Calculated properties

MS2 predicts that shandite Co3Sn2S2 has a magnetic moment per formula unit of 1.00 μB. rVV10 gives Sr2AlFeO6 in P4/mmm, No. 123 a magnetic moment per formula unit of 3.26 μB. r²SCAN predicts that KNpN2 in C2/m, No. 12 has a magnetic moment per formula unit of 0.00 μB. r2SCAN+rVV10 predicts that MgZn3Te4 in P-43m, No. 215 has a magnetic moment of 0.00 μB/formula unit. r²SCAN gives LaAlO3 in Cmcm, No. 63 a magnetic moment of 0.00 μB/formula unit. r²SCAN predicts that Ta5Mo in P4/mmm, No. 123 has a total magnetization of 0.00 μB per formula unit. r2SCAN+U gives MgGa2V3O8 in C2/m, No. 12 a magnetic moment of 0.00 μB per formula unit. r2SCAN+U gives SrYMn2O6 in Pmn21 a net moment m per formula unit of 7.0 Bohr magnetons. r2SCAN+U+rVV10 predicts that RbTl2VBr6 in R-3, No. 148 has a magnetic moment of 2.0 μB/formula unit. r²SCAN predicts that Y3NiAlS7 in P63 has a total magnetic moment of 0.00 μB per formula unit. r2SCAN+rVV10 gives Y5SiTe4 in C2/m, No. 12 a net moment of 0.00 μB/formula unit. r²SCAN gives SrHg2In2 in I4/mmm, No. 139 a net moment m per formula unit of 0.00 Bohr magnetons. BEEF-vdW predicts that Hf2TiCrN4 in Imma, No. 74 (remark: another spin order may be lower) has a net moment of 1.45 μB/formula unit. GGA-PBE predicts that WB12 in Fm-3m has a magnetic moment of 0.00 μB per formula unit. PBE+U predicts that AgNiP2O7 in Cc (remark: another spin order may be lower) has a total magnetic moment of 1.00 μB per formula unit. r2SCANh gives Sr8Cu8BrF31 in Cm, No. 8 (remark: the magnetic order is undecided) a net moment of 0.00 μB/formula unit.